DFT results

When CeCrO6Sb (space group #163) is calculated with r2SCAN+U, the Bader volume averaged over Ce sites is 16.1 Å^3, the Bader volume averaged over Cr sites is 7.6 Å^3, the Bader volume averaged over Sb sites is 8.9 Å^3 and the Bader volume averaged over O sites is 13.4 Å^3. When AmCs2O12Te3 (space group #166) is calculated with r²SCAN, the Bader volume averaged over Cs sites is 36.9 Å^3, the Bader volume averaged over Am sites is 15.7 Å^3, the Bader volume averaged over Te sites is 8.5 Å^3 and the Bader volume averaged over O sites is 14.8 Å^3. We ran r²SCAN on BGaPt3 (space group #11) and found that its Bader volume averaged over Pt sites is 17.6 Å^3, its Bader volume averaged over Ga sites is 11.8 Å^3 and its Bader volume averaged over B sites is 5.8 Å^3. When Ca6In3Pd (space group #11) is calculated with r²SCAN, the Bader volume averaged over Ca sites is 16.9 Å^3, the Bader volume averaged over Pd sites is 44.6 Å^3 and the Bader volume averaged over In sites is 47.5 Å^3. When Cl8PuSrTl2 (space group #2) is calculated with r2SCAN+U, the Bader volume averaged over Tl sites is 33.5 Å^3, the Bader volume averaged over Sr sites is 20.1 Å^3, the Bader volume averaged over Pu sites is 18.2 Å^3 and the Bader volume averaged over Cl sites is 35.2 Å^3. When Ge2MnO7Sr2 (space group #113) is calculated with r2SCAN+U, the Bader volume averaged over Sr sites is 17.7 Å^3, the Bader volume averaged over Mn sites is 12.1 Å^3, the Bader volume averaged over Ge sites is 8.5 Å^3 and the Bader volume averaged over O sites is 16.9 Å^3. We ran r²SCAN on CuYZr2 (space group #99) and found that its Bader volume averaged over Y sites is 19.4 Å^3, its Bader volume averaged over Zr sites is 23.5 Å^3 and its Bader volume averaged over Cu sites is 22.3 Å^3. We ran r²SCAN on ScTi5 (space group #189) and found that its Bader volume averaged over Sc sites is 12.8 Å^3 and its Bader volume averaged over Ti sites is 19.3 Å^3. When Co2O5Sr2 (space group #6) is calculated with r2SCAN+U, the Bader volume averaged over Sr sites is 15.8 Å^3, the Bader volume averaged over Co sites is 9.4 Å^3 and the Bader volume averaged over O sites is 13.8 Å^3. When Ca2LaNaO4 (space group #10) is calculated with r²SCAN, the Bader volume averaged over Na sites is 8.4 Å^3, the Bader volume averaged over Ca sites is 11.9 Å^3, the Bader volume averaged over La sites is 18.7 Å^3 and the Bader volume averaged over O sites is 16.7 Å^3. When Ti3ZnAl2 (space group P4/mmm) is calculated with r²SCAN, the Bader volume averaged over Ti sites is 12.7 Å^3, the Bader volume averaged over Zn sites is 18.6 Å^3 and the Bader volume averaged over Al sites is 19.3 Å^3. When Mg2MnSnO6 (space group R3) is calculated with r2SCAN+U, the Bader volume averaged over Mg sites is 4.6 Å^3, the Bader volume averaged over Mn sites is 6.8 Å^3, the Bader volume averaged over Sn sites is 10.0 Å^3 and the Bader volume averaged over O sites is 12.8 Å^3. When Ag5Cl12In2 (space group #12) is calculated with r2SCAN+rVV10, the Bader volume averaged over Ag sites is 18.9 Å^3, the Bader volume averaged over In sites is 13.6 Å^3 and the Bader volume averaged over Cl sites is 27.3 Å^3. When PuICl6 (space group C2/m) is calculated with r2SCAN+rVV10, the Bader volume averaged over Pu sites is 16.9 Å^3, the Bader volume averaged over I sites is 44.3 Å^3 and the Bader volume averaged over Cl sites is 32.1 Å^3. We ran r²SCAN on N3PSr2 (space group #64) and found that its Bader volume averaged over Sr sites is 16.8 Å^3, its Bader volume averaged over P sites is 3.9 Å^3 and its Bader volume averaged over N sites is 16.4 Å^3. When Ag5CeRa2S6 (space group #12) is calculated with r²SCAN, the Bader volume averaged over Ag sites is 20.2 Å^3, the Bader volume averaged over Ra sites is 30.0 Å^3, the Bader volume averaged over Ce sites is 20.3 Å^3 and the Bader volume averaged over S sites is 27.0 Å^3. When K4O12Pu3Zn (space group #229) is calculated with r2SCAN+U, the Bader volume averaged over K sites is 17.6 Å^3, the Bader volume averaged over Zn sites is 10.3 Å^3, the Bader volume averaged over Pu sites is 13.5 Å^3 and the Bader volume averaged over O sites is 14.3 Å^3. We ran r²SCAN on Ba3YRh2O9 (space group P-3m1) and found that its Bader volume averaged over Ba sites is 21.7 Å^3, its Bader volume averaged over Y sites is 11.5 Å^3, its Bader volume averaged over Rh sites is 10.3 Å^3 and its Bader volume averaged over O sites is 12.4 Å^3. When NSi3V5 (space group #193) is calculated with r²SCAN, the Bader volume averaged over V sites is 9.5 Å^3, the Bader volume averaged over Si sites is 16.5 Å^3 and the Bader volume averaged over N sites is 9.0 Å^3. We ran r2SCAN+rVV10 on C28H18Cl6 (space group #2) and found that its Bader volume averaged over C sites is 10.4 Å^3, its Bader volume averaged over H sites is 6.4 Å^3 and its Bader volume averaged over Cl sites is 30.2 Å^3. We ran r²SCAN on IrPd12Pt3 (space group P4/mmm) and found that its Bader volume averaged over Ir sites is 16.3 Å^3, its Bader volume averaged over Pd sites is 14.3 Å^3 and its Bader volume averaged over Pt sites is 16.9 Å^3. When C18H18N2O (space group #4) is calculated with r2SCAN+rVV10, the Bader volume averaged over C sites is 9.4 Å^3, the Bader volume averaged over H sites is 6.5 Å^3, the Bader volume averaged over O sites is 19.4 Å^3 and the Bader volume averaged over N sites is 12.8 Å^3. We ran r²SCAN on ZnIn4Ga (space group I422) and found that its Bader volume averaged over Zn sites is 17.9 Å^3, its Bader volume averaged over In sites is 25.0 Å^3 and its Bader volume averaged over Ga sites is 20.0 Å^3. We ran r²SCAN on U4Ru7Ge6 (space group Im-3m) and found that its Bader volume averaged over U sites is 18.5 Å^3, its Bader volume averaged over Ru sites is 17.1 Å^3 and its Bader volume averaged over Ge sites is 16.1 Å^3.